PBE predicts that wurtzite magnesium telluride has a unit-cell volume (4 atoms) of 138.0 Å³.
LDA gives Pt2CuAl (space group I4/mmm) a unit-cell volume of 106.5 Å³, a number of formula units Z of 2 and a volume per atom of 13.31 Å³.